First-principles data

[PW91] cubic perovskite CaSnO3 (Pm-3m): unit cell volume = 66.91 Å³, number of atoms in the cell = 5
[optB86b-vdW] NbWO4 (I41md): unit cell volume (24 atoms) = 276.2 Å³, volume per atom = 11.51 Å³
[r²SCAN] InCd2AgS4 (I-42m): unit cell volume = 400.2 Å³, number of atoms in the cell = 16
[r²SCAN] RuLuB2 (Pnma): unit cell volume = 189.8 Å³, number of atoms in the cell = 16